monoclinic chromium monosulfide by optB86b-vdW -> spin moment of Cr 2.85 μB; vs expt.: ordered moment 3.4 μB (for Cr, 77 K)
GaAlTe2 (space group Pnma, No. 62) by TASK -> mean electron effective mass 0.44 m_e
Cs3Tl3GeBr8 (space group R-3m, No. 166) by r²SCAN+rVV10 shifted to the HSE06 gap -> onset of direct absorption at 1 per μm 3.82 eV, calculated onset above band gap 0.06 eV, onset of direct absorption at 10 per μm 4.54 eV, direct absorption at 589 nm 0.00 per μm, efficiency of an ideal solar cell 0.5 μm thick by direct absorption 0.2 %
body-centered cubic Na(100) on a NaCl-type KH(100) substrate by r²SCAN+rVV10 (remark: this method failed a lab check: work of separation) -> work of separation 0.168 J/m²
IrRu6 (space group R-3m) by HSE06 -> formation energy 0.10 eV/atom
Y4Ti3GeO14 (space group R-3m, No. 166), Nb atom occupying a Ti lattice site by r²SCAN with HSE06 band edges -> zero phonon line (hole capture at charge 0) 3.72 eV, relaxation energy (hole capture at charge 0) 0.87 eV, mean phonon energy (hole capture at charge 0) 75 meV, lower bound on the Huang Rhys factor (hole capture at charge 0) 11.6, classical barrier to nonradiative capture (hole capture at charge 0) 2.34 eV, emission peak if radiative (hole capture at charge 0) 2.85 eV
Al2SbP (space group P-4m2) by r2SCAN -> volume 24.7 Å³/atom
Y4Au2In5 (space group P2/m, No. 10) by r2SCAN -> states at Fermi level with spin-orbit coupling 0.55 per eV per atom